DFT results

| compound | symmetry | functional | cohesive energy by diffusion Monte Carlo [eV per atom] |
|---|---|---|---|
| monoclinic Ca2(CN2)I2 | C2/m | diffusion Monte Carlo on cohesion (with LDA's fixed nodes) | 4.73 |